When a neutral S vacancy (site 2 of 6) in WMo3S6Te2 (space group Pm, monoclinic) (supercell size: 24 atoms) is calculated with r²SCAN+rVV10, the average displacement of first-nearest-neighbor atoms away from the defect site is -0.035 Å and the max. displacement of host atoms is 0.083 Å.

When F on Te's site in Mg3TeSe2 (space group Cc) is calculated with DFT-HSE06, the (0/+) level relative to the valence band maximum is 2.60 eV, the (0/+) level's depth below the conduction band minimum is 0.65 eV, the (−/0) level relative to the valence band maximum is 2.65 eV and the (−/0) level's depth below the conduction band minimum is 0.59 eV.

We ran DFT-r2SCAN on Ca4LaS5 (space group I4/mmm, tetragonal) and found that its worst-axis ρ0λ is 403 ×10⁻¹⁶ Ω m².

When the (110) surface of LaRhGe (space group I41md) (6.1 Å film) is calculated with r²SCAN+SOC, the vacuum work function is 2.37 eV.

When Y2PtO5 (space group C2/m, monoclinic) is calculated with DFT-r2SCAN, the cell volume per atom is 13.4 Å^3/atom.

We ran r²SCAN+rVV10 on PtSe2 monolayer in contact with ZrSiTe and found that its ideal work of separation (unrelaxed) is 0.284 J/m^2, its interlayer distance is 3.45 Å, its work function Φ of the contact is 4.90 eV and its vacuum level shift on adding the 2D layer is 0.171 eV.

We ran DFT-r2SCAN on Ti3NbGe8 (space group C222, orthorhombic) and found that its unit-cell parameter a is 8.634 Å, its cell length b is 8.784 Å and its c-axis lattice parameter is 5.032 Å.

When a (011) slab of BaO3 (space group Aea2, orthorhombic) (outermost layer a half-occupied layer of O, subsurface 2 O, from the bulk band edges) is calculated with DFT-r2SCAN, the surface ionisation energy is 4.21 eV.

We ran DFT-r2SCAN on Co2Ni5Rh5 (space group C2/m, monoclinic) and found that its cobalt site moment is 2.17 μB.

We ran r²SCAN+rVV10 on Ba3TiSb3 (space group Cmce, orthorhombic) and found that its cell volume per atom is 38.9 Å^3/atom.

We ran DFT-r2SCAN on Mg8Rh2Ag (space group Cmmm, orthorhombic) and found that its calculated electronic band gap is 0.00 eV.

When potassium hexabromostannate(IV) (space group P4/mnc, tetragonal) is calculated with r²SCAN+rVV10 shifted to the HSE06 gap, the RI (long-wavelength limit) is 1.90, the electronic part of the relative permittivity (εel) is 3.61, the n(589 nm) is 1.98, the birefringence Δn at long wavelengths is 0.025, the birefringence at 589 nm is 0.044 and the direct absorption onset at α = 1 μm⁻¹ is 2.87 eV.